DFT results

r2SCAN run on Mg3BN3 (space group #123) finished: m*_DOS (electrons) = 0.33 mₑ, effective DOS Nc (T = 300 K) = 4.7e+18 cm⁻³, energy separation to the next conduction band = 3.94 eV, mh* = 0.97 mₑ, hole DOS effective mass = 7.2 mₑ, NV (300 K) = 4.9e+20 cm⁻³
r2SCAN run on V4W5Cr (space group #123) finished: reflectance at 450 nm = 55 %, reflectance at 550 nm = 56 %, reflectance at 633 nm = 57 %, reflectance at 650 nm = 57 %
r2SCAN+rVV10 shifted to the HSE06 gap run on K3Pr2TmTe6 (space group C2/m) finished: static index of refraction (electronic only) = 2.50, ion-clamped dielectric constant = 6.27, 589 nm refractive index = 2.83, Δn(λ → ∞) = 0.186, birefringence at 589 nm = 0.347, threshold energy for direct absorption of 1 per micrometer = 2.70 eV
r2SCAN run on LaNi4Au8 (space group I4/mmm) finished: density of states at the Fermi energy including spin-orbit interaction = 0.51 per eV per atom